DFT results

Crystal  Space group  System  Functional  Lattice thermal conductivity within one 100 nm grain (a) [W/(m K)]  Lattice thermal conductivity within one 100 nm grain (b) [W/(m K)]  Lattice thermal conductivity within one 100 nm grain (c) [W/(m K)]
CaLaNS  R3m  at 300 K  r²SCAN  4.1  4.1  2.7
AlIn2As3  I-4m2  T = 300 K  r2SCAN+rVV10  7.5  7.5  3.9
Rb2Ni2TeO6  C2/m  at 600 K  r2SCAN+U  1.9  1.9  1.1
Be2CaAs2  P-3m1  T = 600 K  r²SCAN  10  10  5.0
Mg2PSe  R3m  T = 300 K  r²SCAN  2.4  2.4  1.4
BaMn2P2O8  R-3  T = 600 K  r2SCAN+U  1.5  1.5  0.90
BaB2C2  I4/mcm  T = 300 K  r²SCAN  28  28  7.4
Cr3KSe3  P63/m  T = 600 K  r²SCAN  0.25  0.25  2.2
AgCdInS3  Cm  at 300 K  r2SCAN+rVV10  0.68  1.2  0.62
hexagonal YGaO3  P63cm  at 300 K  r²SCAN  5.0  5.0  7.2
Rb2ZrAs2S6  P-3  at 300 K  r2SCAN+rVV10  1.1  1.1  0.59
GaCaLiN2  P21/c  T = 300 K  r²SCAN  4.8  4.4  5.9
Cu2SiSe3  Cc  at 300 K  r²SCAN  1.6  1.6  1.8
Ca4Sb2Te  I-42d  T = 600 K  r2SCAN+rVV10  0.81  0.81  0.91
olivine CoMgSiO4  -  T = 600 K  r2SCAN+U  2.1  3.6  3.7
MnBa2O4  I4/mmm  T = 300 K  r2SCAN+U  5.6  5.6  1.9
MnPO4  C2/c  T = 600 K  r2SCAN+U  4.1  3.9  2.8
ZnYCsSe3  Cmcm  T = 600 K  r2SCAN+rVV10  1.1  0.35  0.74
CrNdOSe2  C2/m  T = 600 K  r²SCAN  2.3  3.5  2.0
Ba3Al2P4  C2/c  at 600 K  r2SCAN+rVV10  0.78  0.91  0.81
MnCN2  R-3m  T = 600 K  r²SCAN  3.1  3.1  4.8
Ti2Mg3O7  Cmc21  T = 300 K  r²SCAN  2.6  3.4  3.2
Sr2YCu2AlO7  Ima2  at 600 K  r²SCAN  1.1  1.8  2.3
RhMgCuO4  Imma  T = 600 K  r²SCAN  5.1  7.0  5.1